| Compound | Space group | Method | Remark | Result |
|---|---|---|---|---|
| zinc aluminum sulfide (Zn2Al2S5) | P2_1 | r²SCAN+rVV10 | - | total magnetic moment 0.00 μB per formula unit |
| cobalt rhodium oxide (CoRh3O6) | R-3m | r²SCAN+U | - | total spin moment 0.07 μB per formula unit |
| Nb2Zr3Ca5C4O6 | R-3m | DFT-r2SCAN | - | total magnetic moment 0.00 μB per formula unit |
| barium palladium zinc phosphide (BaPdZnP2) | I-4m2 | DFT-r2SCAN | - | net moment 0.00 μB/formula unit |
| Fe3MgGe2O8 | R-3m | r²SCAN+U | - | net moment 0.00 μB per formula unit |
| CuIn2S4 | Fd-3m | DFT-r2SCAN | - | magnetic moment 0.00 μB/formula unit |
| HgCoC4N4Se3S | P1 | DFT-r2SCAN | another spin order may be lower | magnetic moment per formula unit 3.00 μB |
| BaCu3P3 | Pm-3n | DFT-r2SCAN | - | magnetic moment per formula unit 0.00 μB |
| beryllium fluoride (BeF2) | Cc | r²SCAN+rVV10 | - | net magnetic moment per formula unit 0.00 μB |
| AlBiTiScO6 | R3 | DFT (LDA) | - | total magnetic moment 0.00 μB per formula unit |
| rubidium barium calcium fluoride (Rb2BaCaF6) | P2_1 | DFT (LDA) | - | total spin moment per formula unit 0.00 μB |
| MnSn intermetallic | P2_13 | DFT-PBEsol | another spin order may be lower | magnetic moment 2.20 μB/formula unit |
| PrMoN3 | I41 | DFT-r2SCAN | 4f moments left out | total spin moment per formula unit 0.00 μB |
| Ga2SnBi2 intermetallic | I4/mmm | r²SCAN+rVV10 | - | magnetic moment 0.00 μB/formula unit |
| full-Heusler SnTiRu2 | - | r²SCANh | - | total magnetic moment per formula unit 0.00 μB |
| FeMoF6 | P2/c | DFT-HSE06 | - | total magnetic moment 2.0 μB per formula unit |
| MoTeO6 | Pc | DFT-r2SCAN | - | net moment 0.00 μB per formula unit |
| TcIr intermetallic | P-6m2 | DFT-r2SCAN | - | magnetic moment 0.00 μB/formula unit |
| VWS2Se2 | P-6m2 | DFT (LDA) | - | net moment 0.00 μB per formula unit |
| Ti4NbOs2Cu | P4/mmm | DFT-r2SCAN | - | net moment 0.00 μB/formula unit |
| strontium titanium oxide (SrTi3O6) | R32 | DFT-PBE | another spin order may be lower | net magnetic moment per formula unit 1.98 μB |
| cobalt aluminum lead silicide (Co2Al2PbSi) | Imma | HISS | another spin order may be lower | magnetic moment 1.27 μB per formula unit |
| YbFe2O4 | C2/m | DFT-r2SCAN | 4f moments left out | total spin moment per formula unit 0.00 μB |
| AuMn2TiO4 | Pmmm | DFT-PBEsol | another spin order may be lower | total spin moment per formula unit 9.33 μB |
| SrMnO3 | C2/m | DFT-r2SCAN | - | magnetic moment per formula unit 0.00 μB |
| BaCo2Ga3Al6 intermetallic | P6/mmm | DFT-r2SCAN | - | total spin moment 0.00 μB per formula unit |
| HoSeF | P4/nmm | DFT-r2SCAN | 4f moments left out | magnetic moment 0.00 μB per formula unit |
| FeInB2O6 | R-3 | r²SCAN+rVV10 | not the ground state | net moment per formula unit 5.0 μB |
| gallium oxide (GaO) | Imm2 | r²SCAN+rVV10 | - | net magnetic moment 0.00 μB per formula unit |
| lithium ruthenium zinc phosphide (Li3Ru6Zn2P6) | I4mm | DFT-r2SCAN | - | total magnetic moment per formula unit 0.00 μB |
| MnCuAsO6 | P-31c | r²SCAN+U | - | total spin moment 1.00 μB per formula unit |
| iridium boride (IrB) | Cmcm | DFT-PBEsol | - | total spin moment 0.00 μB/formula unit |